DFT results

formula	space group	system	method	result
trigonal Cl₉InMn₂Rb₃	P-3m1	-	DFT-HSE06	calculated band gap 0.29 eV
trigonal HfSe₂	P-3m1	-	r²SCAN+rVV10	lattice thermal conductivity in its best direction at 300 K by the Boltzmann equation in r2SCAN 11.35 W/(m K)
rhombohedral ILiSrTe	R-3m	-	r²SCAN+rVV10	nearest neighbours (Li–Te) 2.80 Å; nearest neighbours (Sr–I) 3.26 Å
monoclinic SSeTeY₂	C2/m	-	r²SCAN+rVV10	electron mass (along b) 0.73 m_e; electron mass (at 4° from the normal to the ab plane) 0.88 m_e; electron mass (at 4° from a) 1.2 m_e
Sc2Ti2O7	C2/m	-	DFT-HSE06	calculated band gap 3.96 eV
monoclinic ILaP	C2/m	-	r²SCAN+rVV10	band centre from the valence band top (filled shells, I 5p) -2.97 eV
triclinic Cd₃Hg₃S₄Se₂	P1	superlattice with a 2 + 2 repeat	DFT-r2SCAN	median energy of the optical transitions 3.854 eV
tetragonal PbTiO₃(100) with a SrNbO₃(010) overlayer	-	-	r²SCAN+rVV10	shortest distance across 2.01 Å; interface dipole -1.08 eV